Simulation summary

* Sc2GeTe4 (No. 166): vdW-DF3-opt2 volume of the conventional unit cell (hexagonal axes, 21 atoms) 603.3 Å³
* argyrodite Ag8GeS6: r2SCAN volume of the conventional unit cell 1208 Å³, number of atoms in the cell 60
* SnPtSe4 (No. 10): PBE+D3(BJ) volume of the conventional unit cell (Z = 1) 134.9 Å³
* SnGe9Si6 (P3m1): PET-MAD-S 1.6 (machine-learned potential) volume of the conventional unit cell 359.1 Å³, number of atoms in the cell 16, volume per atom 22.45 Å³